First-principles data

KNiC₁₃NF₄ (P1) | r²SCAN+rVV10 | calculated density 2.14 g/cm^3 | signed distance to the hull of all other phases (positive above) 166 meV atom⁻¹ | cohesive energy per atom 6.35 eV per atom
bismuth diselenide (BiSe₂) (C2/m) | rev-vdW-DF2 | calculated density 7.31 g/cm^3 | signed distance to the hull of all other phases (positive above) 25 meV atom⁻¹